Calculated properties

crystal	symmetry	functional	remark	result
MoNi2Ir	Pnma	r²SCAN	-	unit cell volume (16 atoms) 201.6 Å³
rhombohedral barium cyanamide	-	r²SCAN	-	unit cell volume (hexagonal axes) 1442 Å³; number of formula units Z 18
CuPt-ordered Ga2PAs	R3m	PBEsol	-	unit cell volume (hexagonal axes) 261.5 Å³; number of atoms in the cell 12
Ca2Cu3Ga	R-3m	PBEsol	-	unit cell volume (hexagonal axes, 18 atoms) 311.3 Å³; volume per atom 17.29 Å³
Ca2Co3Zn	R-3m	PBEsol	-	unit cell volume (hexagonal axes, 18 atoms) 279.8 Å³
LaPd2ZnGa	I-4m2	r²SCAN	-	unit cell volume (Z = 2) 197.0 Å³
Cu2CdSiTeS3	Cm	PBEsol	-	unit cell volume (Z = 2) 329.0 Å³
NaCaSb	P-62m	r²SCAN+rVV10	-	unit cell volume 256.6 Å³; number of formula units Z 3
spinel ZnIn2O4	Fd-3m	r²SCAN	-	unit cell volume (Z = 8) 711.2 Å³
lithium gallium hydride (LiGaH4)	I-4	r²SCAN	-	unit cell volume 169.3 Å³; number of formula units Z 2
3R-zirconium dichloride	R3m	r²SCAN+D3	-	unit cell volume (hexagonal axes, Z = 3) 192.7 Å³
NbPtCu2	P4/mmm	SevenNet-l3i5 (machine-learned potential)	doubtful: it relaxed to a cell whose proportions differ from the given one's by over 8%	unit cell volume 58.60 Å³; number of atoms in the cell 4
BaMn2ThO6	P4/mmm	r²SCAN	-	unit cell volume (Z = 1) 121.3 Å³
Li4Mg3In4Cl14	Cmmm	r²SCAN+rVV10	-	unit cell volume 1118 Å³; number of formula units Z 2
ScInGa2O6	R3	MACE-MPA-0 (machine-learned potential)	-	unit cell volume (hexagonal axes, 30 atoms) 336.2 Å³
niobium gallium carbide (Nb2GaC)	R-3m	HSE06	-	unit cell volume (hexagonal axes) 173.6 Å³; number of formula units Z 3
SiONH	Ima2	PBE	-	unit cell volume 191.8 Å³; number of formula units Z 4; volume per atom 11.99 Å³
RbAgZrTe2S	P21/m	r²SCAN+rVV10	-	unit cell volume 345.6 Å³; number of formula units Z 2; volume per atom 28.80 Å³
BaAlGaSe4	Ama2	r²SCAN	-	unit cell volume (Z = 4) 820.9 Å³
Ta3VO10	Amm2	r²SCAN	-	unit cell volume 454.9 Å³; number of atoms in the cell 28
Fe5CoP3	Amm2	r²SCAN	-	unit cell volume 195.8 Å³; number of atoms in the cell 18
NaLi2YP2	P-3m1	PBEsol+SOC	-	unit cell volume 103.3 Å³; number of formula units Z 1
cesium tungstate (Cs2WO4)	Pnma	r²SCAN+rVV10	-	unit cell volume 634.2 Å³; number of formula units Z 4
Al2Ga2P3Sb	Cm	PBEsol	-	unit cell volume 355.5 Å³; number of atoms in the cell 16; volume per atom 22.22 Å³
ruthenium dioxide (RuO2)	Pa-3	SevenNet-l3i5 (machine-learned potential)	-	unit cell volume (12 atoms) 117.6 Å³
V6Cr5Ga	Immm	r²SCAN	-	unit cell volume 309.6 Å³; number of formula units Z 2
WCoSi	Ama2	r²SCAN	-	unit cell volume 287.5 Å³; number of formula units Z 8
Ga2Te3	R-3m	vdW-DF-C09	-	unit cell volume (hexagonal axes) 402.5 Å³; number of atoms in the cell 15
CdHgZn2Te4	P-42m	PBEsol+D3(BJ)	-	unit cell volume 237.7 Å³; number of formula units Z 1; volume per atom 29.72 Å³
Ba2CuAlS4	Fddd	HSE06	-	unit cell volume (Z = 8) 1585 Å³; volume per atom 24.77 Å³
HfIBr2	Amm2	HSEsol	-	unit cell volume 574.9 Å³; number of atoms in the cell 16
ScNpO4	Cmmm	r²SCAN+U	-	unit cell volume 159.7 Å³; number of atoms in the cell 12